Computed values

Our DFT code (r2SCAN) gives 4H-SiC, doped with 10^20.2 cm⁻³ Al and 10^19 cm⁻³ N, grown at 2200 °C with anion share 1 a log10 of the hole concentration in cm⁻³ of 19.72, a log10 of the solid solubility limit in atoms/cm³ of 20.66 and a solute supersaturation Δμ of -0.505 eV.
PBEsol gives Li2MoO4 in Fd-3m a conduction-band effective mass of 2.28 m0.
r2SCANh predicts that the (11-20) surface plane of GeN2Zn in R3m (8.1 Å thick film) has a CBM depth below vacuum of 4.83 eV.
the Bethe-Salpeter equation for an X-ray absorption spectrum (on r2SCAN's bands) gives BF8N in P-43m a N K-edge XANES first-peak cross section (BSE) of 29.945 Mb.
Measurements on unstrained O2Si (α-quartz, P3121) find an electronic permittivity of 2.4. PBE gives alpha-quartz O2Si in P3221 (uniaxial strain ∥ [0001]: -1.2%) a frequency of the lowest Γ-point optical mode (negative values denote imaginary frequencies) of 114.3 1/cm and an average high-frequency dielectric constant of 2.429.
r²SCAN gives GeNaO4Rh in Pnma a magnetization M of 0.00 μB/atom.
r2SCAN+rVV10 predicts that BeP2Se6Zn in R3 has an energy separation to the next band at the valence band maximum of 0.58 eV, a smallest splitting between the lowest and next conduction bands near the conduction band minimum of 0.66 eV, a minimum energy spacing between the highest and second-highest valence bands near the band edge of 0.32 eV and a hole effective mass averaged in the layer plane of 0.59 m0.
HSEsol gives MgZnSe2 in R-3m (+2% biaxial strain in the (0001) plane) a calculated lowest direct bandgap of 1.389 eV.
r2SCAN+rVV10 fit to orders, mean field predicts that HgMnS2 in I-42d has a molecular-field Néel point (fit to ordered spin states) of 403 K.
When ScN (Fm-3m) is measured, the Debye temperature is 721 K. PBE predicts that rock-salt ScN in Fm-3m has a Hill-averaged Poisson ratio of 0.189, a longitudinal sound velocity v_l (polycrystalline) of 9.845 km/s, a polycrystalline transverse sound velocity of 6.099 km/s and a Debye characteristic temperature from elastic data of 888.6 K.
r²SCAN gives CCuNSe in P63mc a conduction-band effective mass of 0.85 m0.
GW (G₀W₀@HSE06) gives half-Heusler PtSnTi in F-43m (start: HSE06) a calculated bandgap of 1.16 eV.
r²SCAN predicts that BaO6RuSrY in F-43m has a ρ of 5.95 g/cm3, an E_compound − E_competing phases of 22 meV/atom and a cohesive energy of the solid of 5.85 eV/atom.
r²SCAN predicts that EuRh2 in Fd-3m has a ρ of 10.86 g/cm3, an E_compound − E_competing phases of -141 meV/atom, a cohesive energy of the solid of 4.86 eV/atom and a density of states at the Fermi level of 1.74 per eV per atom.
PBE gives P4RuV3 in Cmce a cell volume per atom of 13.5 Å^3/atom.
HSE06 predicts that LaO4Rb in I-42d has a formation energy from the elements of -1.82 eV/atom.
LDA predicts that a (0001)-oriented film of Tl (approximately 14 Å thick, with Al on the outermost Tl sites) has an electronic density of states near the Fermi level (within about 0.2 eV) of 0.479 states/eV per atom.
r²SCAN predicts that Fe4GaB4 in Immm has a ρ of 7.15 g/cm3, an E_compound − E_competing phases of 45 meV/atom, a cohesive energy of the solid of 5.33 eV/atom and a density of states at the Fermi level of 0.40 per eV per atom.
r²SCAN predicts that BLiO2 in P212121 has a magnetization M of 0.00 μB/atom.
PBE predicts that the (11-20) surface plane of AgGaO2 in P3m1 (4.8 Å thick film) (remark: doubtful: the cells may differ in a second way, such as a distortion that only some of them made, so their differences needn't come from the stated change) has a surface ionization potential of 6.24 eV.
rigid-ion Morse (force field) predicts that ordered Ba0.25Sr0.75SnO3 in Im-3m has a G_VRH of 91.07 GPa, a modulus of elasticity (Hill average) of 228.4 GPa, a max. Γ phonon freq. (computed cell) of 790.3 1/cm, a Hill-averaged Poisson ratio of 0.254, a longitudinal sound velocity v_l (polycrystalline) of 6.513 km/s and a polycrystalline transverse sound velocity of 3.740 km/s.
PBEsol with the coupling to phonons predicts that SrPdGe3 in I4mm has a Sommerfeld coefficient of 5.52 mJ/(mol K²).
WC gives wurtzite BP in P63mc (-1.2% (11-20) biaxial strain) a strain-induced change in total energy of 5.328 meV/atom and an average in-plane stress (tensile positive) of -5.732 GPa.
PBE gives M'-YTaO4 in P2/c (-0.8% uniaxial strain along [100]) a hole effective mass m_h* harmonically averaged over directions of 2.101 m0, a strain-induced change in total energy of 0.568 meV/atom and an applied uniaxial stress (σ > 0 for tension) of -1.773 GPa.
r²SCAN gives rhombohedral BaO3Ti in R3m (temperature: 300) a κ_L along the highest-κ direction at 300 K (r2SCAN, BTE) of 7.31 W/(m·K), a lowest principal lattice thermal conductivity at 300 K from the phonon Boltzmann equation with r2SCAN force constants of 7.18 W/(m·K), a κ_L anisotropy (max/min) at 300 K from the r²SCAN phonon BTE of 1.02, an isotopically pure average lattice thermal conductivity at 300 K (r2SCAN, BTE) of 7.30 W/(m·K), a mean ratio of phonon line width to phonon frequency at 300 K (DFT-BTE, r2SCAN) of 2.5 % and a relative coherence contribution to the lattice thermal conductivity at 300 K (BTE, r2SCAN) of 5 %.
r²SCAN gives Cu5LuS4 in P2/c a calculated bandgap of 1.57 eV.
PBEsol predicts that the (1 0 0) surface plane of PSnSr in P4/nmm (6.5 Å thick film) has an electronic density of states near the Fermi level (within about 0.2 eV) of 0.254 states/eV per atom.
r²SCAN gives antiperovskite Sc3InB in Pm-3m a frequency of the lowest Γ-point optical mode (negative values denote imaginary frequencies) of 119.4 1/cm, a λ_ep of 0.644 and an average distance an electron travels between collisions at 300 K of 2.819 nm.
VASP (PBE+U) predicts that the Sr impurity in GaN has a defect level position above E_v of 0.9905 eV, a barrier to non-radiative hole capture of 0.154 eV, a base-10 logarithm of the hole capture coefficient of -7.11 cm³/s and a temperature of the DLTS peak of 452 K.
r2SCAN+D4 predicts that BiO(IO3) in Pca21 (remark: without LO-TO splitting) has a highest optical phonon frequency at Γ of 784 1/cm.
PBE predicts that ordered InP0.625Sb0.375 in Pm has a length of lattice vector a of 8.803 angstrom, a b-axis length of 4.387 angstrom, a lattice parameter c of 12.43 angstrom, a ρ of 4.978 g/cm3, an average nearest-neighbor distance of 2.634 angstrom and a lattice angle β of the conventional cell of 90.18 deg.
r²SCAN predicts that As2MoTi in Pmc21 has a cell volume per atom of 16.7 Å^3/atom.